GGA-PBEsol predicts that tetragonal GaLiCo₄Ge₂ in P4/nmm, no. 129 (2 + 2 superlattice) has a density of states within about 0.4 eV of the Fermi energy of 0.571 states/eV per atom, a spin polarization near the Fermi level of 4.93 % and a largest local magnetic moment (spin contribution) of 0.375 μ_B.
r²SCAN predicts that trigonal AgPd₂Mg₇ in P3m1, no. 156 has an average partial charge on magnesium by Bader partitioning of 1.43 e, an average partial charge on palladium by Bader partitioning of -3.46 e and an average partial charge on silver by Bader partitioning of -3.09 e.
r²SCAN gives the (010) surface of AgSn2Se3 in Immm (11.4 Å film) an E_vac − EF of 4.37 eV.
r²SCAN+rVV10 predicts that tetragonal Al₂MgTe₄ in I4̄2m, no. 121 has a splitting of the top two valence bands of 0.00 eV.
r²SCAN+U predicts that monoclinic VHfO₄ in P2/c, no. 13 has an average partial charge on hafnium by Bader partitioning of 2.76 e, an average partial charge on vanadium by Bader partitioning of 2.21 e and an average partial charge on oxygen by Bader partitioning of -1.24 e.
r²SCAN gives trigonal SnIn₆Ca₂ in P3̄m1, no. 164 a n(In 5s) per atom summed over filled states of 1.2, a band center ε_5s − EF of occupied In states of -5.32 eV, a n(In 5p) per atom summed over filled states of 2.2, a band center ε_5p − EF of occupied In states of -3.04 eV, a n(Sn 5s) per atom summed over filled states of 1.4 and a band center ε_5s − EF of occupied Sn states of -7.41 eV.
RPBE predicts that a (110) slab of tetragonal Sn₄RhMg in I4/mcm, no. 140 has an E_surf of 0.33 J m-2.
HSE gives hexagonal DyRbO₂ in P6₃/mmc, no. 194 (remark: 4f levels left out) a calculated Eg^dir of 5.28 eV and a calculated electronic band gap Eg with SOC included of 5.23 eV.
r²SCAN predicts that tetragonal MgNa₂B₄N₄H₂₀ in I4₁/a, no. 88 has a C16 of -0.7 GPa.
r²SCAN gives orthorhombic Zr₂BaO₅ in Cmcm, no. 63 an atomic volume of 15.2 A^3/atom.
r²SCAN gives Ti5SiSb2 in Pnma a density of 5.99 g cm⁻³, a formation energy ΔEcp relative to the most competing phases of 57 meV per atom, a cohesion energy of 4.79 eV atom⁻¹ and a total DOS at the Fermi energy of 0.54 per eV per atom.
r²SCAN+U gives triclinic Cr₄Gd₄O₁₁ in P1, no. 1 an atomic volume of 11.8 A^3/atom.
r²SCAN gives calcium titanate-type Al₂MgO₄ an ω_max of 873 cm⁻¹, a highest long-wavelength LO phonon frequency ωLO of 873 cm⁻¹, a mean phonon frequency of 460 cm⁻¹, a ΘD from the first moment of the phonon DOS of 883 K, a maximum phonon gap of 0 cm⁻¹ and a zero-point energy (ZPE) of 85.6 meV per atom. Measurements on Al2MgO4 (spinel, Fd-3m) find a Debye temperature of 863 K (single crystal, 298 K, from elastic constants, Hill average from single-crystal elastic constants, ultrasonic pulse).
r²SCAN+rVV10 predicts that tetragonal InCd in P4/mmm, no. 123 has a ΔHf of 0.04 eV atom⁻¹.
r²SCAN predicts that monoclinic ordered Ba₀.₅Sr₀.₅GeSe₂ in P2/m, no. 10 has a modulus of rigidity (Hill average) of 28.99 GPa, an aggregate Young's modulus Y (VRH) of 72.75 GPa, a Poisson's ratio (Hill) of 0.255, a longitudinal wave velocity of the polycrystalline aggregate of 4.171 km s⁻¹ and a speed of sound (shear waves, polycrystal) of 2.392 km s⁻¹.
SevenNet-0 (machine-learned potential) gives cubic CoMnTiGe in F4̄3m, no. 216 a modulus of rigidity (Hill average) of 35.56 GPa, an aggregate Young's modulus Y (VRH) of 99.48 GPa, an elastic stiffness c11 of 191.5 GPa, an elastic stiffness c12 of 149.3 GPa, an elastic stiffness c44 of 50.47 GPa and a Poisson's ratio (Hill) of 0.399.
r²SCAN predicts that Y2Pd3PtGe4 in P-4m2 has an avg. Bader vol. (Y) of 16.0 Å^3, an avg. Bader vol. (Pd) of 20.2 Å^3, an avg. Bader vol. (Pt) of 22.4 Å^3 and an avg. Bader vol. (Ge) of 17.1 Å^3.
r²SCAN+rVV10 gives AlTaCl8 in Cmcm an avg. Bader vol. (Al) of 4.6 Å^3, an avg. Bader vol. (Ta) of 11.1 Å^3 and an avg. Bader vol. (Cl) of 31.4 Å^3.
r²SCAN gives cubic MnMoNbTa in F4̄3m, no. 216 a n(Ta 5d) per atom summed over filled states of 3.9, a band center ε_5d − EF of occupied Ta states of -2.30 eV, a n(Nb 4d) per atom summed over filled states of 4.2, a band center ε_4d − EF of occupied Nb states of -2.36 eV, a n(Mo 4d) per atom summed over filled states of 5.4 and a band center ε_4d − EF of occupied Mo states of -2.20 eV.
r²SCAN predicts that monoclinic AgGdSrS₃ in C2/m, no. 12 has a mean local plus induced spin moment per Gd atom of 7 μ_B.
r²SCAN+rVV10 predicts that orthorhombic ordered Hf₀.₅Zr₀.₅NI in Pmm2, no. 25 has an electron effective mass of 0.47 m_0.
r²SCAN gives CaMg5In2 in Immm a bare intraband plasma frequency ħω_p of 4.77 eV, a smallest eigenvalue of the unscreened plasma frequency tensor of 3.43 eV, a lowest bulk plasmon energy of 11.07 eV, a negative of the ratio of the real to the imaginary part of the permittivity at 633 nm of 0.52, a total solar absorptance of an opaque surface of 28 % and a fraction of daylight transmitted by a 10-nm-thick film of 15 %.
r²SCAN+rVV10 shifted to the HSE06 gap gives trigonal CdMgPbCl₆ in P3̄1c, no. 163 a real part of the refractive index at 589 nm with the electric field perpendicular to c of 1.94 and an index of refraction for c-polarized light (589 nm) of 1.93.
r²SCAN gives rhombohedral Ga₂CoMn₃V₂ in R3m, no. 160 a C11 of 233 GPa, a C12 of 65.6 GPa, a C13 of 36.2 GPa, a C33 of 276 GPa, a C44 of 38.5 GPa and a C14 of -36.5 GPa.
r²SCAN+rVV10 with HSE06 band edges gives Ba₂ZnAs₂(110) with a Pd(110) overlayer, fit 2 (remark: this method failed a lab check: a barrier's change between two metals on one substrate) a barrier height ΦBn of 0.256 eV and a barrier height ΦBp of 0.860 eV.
r²SCAN with HSE06 band edges predicts that N on O's site in Li2GeO3 in Cmc21 (site 4a at 0 0.37 0.86, in the growth that favours it most) (remark: further charges may be stable) has a midgap formation energy of 2.25 eV.
DFT-LDA predicts that a Ga atom occupying a Si lattice site (Ga_Si) (next to 2 Ge and 2 Si) in tetragonal ordered Sn₀.₁Ge₀.₃Si₀.₆ in I4̄m2, no. 119 (1 in 30) (remark: doubtful: it includes the strain energy of another functional's geometry) has a substitution energy of 0.17 eV.
r²SCAN+rVV10 predicts that rhombohedral Ti₃SbS₈ in R3̄m, no. 166 has an abs. cross section per particle volume (small sphere in water, 400–700 nm) of 15 μm²/μm³ and an abs. cross section per particle volume (small sphere in water, 700–1350 nm) of 4.0 μm²/μm³.
r²SCAN+rVV10 gives C28H36O2S4Si2 in P-1 an energy above hull (E_hull) of 198 meV per atom, a cohesion energy of 4.67 eV atom⁻¹ and a density of 1.38 g cm⁻³.
r²SCAN+rVV10 predicts that C6H14CuO8 in P21/c has an energy above hull (E_hull) of 179 meV per atom, a cohesion energy of 4.32 eV atom⁻¹ and a density of 1.99 g cm⁻³.
r²SCAN+rVV10 gives orthorhombic C₁₀H₄F₂O₂S in Pnma, no. 62 an energy above hull (E_hull) of 377 meV per atom, a cohesion energy of 5.37 eV atom⁻¹ and a density of 1.81 g cm⁻³.
r²SCAN+rVV10 shifted to the HSE06 gap gives orthorhombic ZrY₂S₅ in Cmcm, no. 63 a calculated absorption onset relative to the band gap of 0.20 eV, a photon energy at which the direct absorption coefficient reaches 10 μm⁻¹ of 3.29 eV, an absorption coefficient at 589 nm from direct transitions of 0.00 per μm and a limiting efficiency of a 0.5-micrometre-thick solar cell based on the direct absorption spectrum of 7.4 %.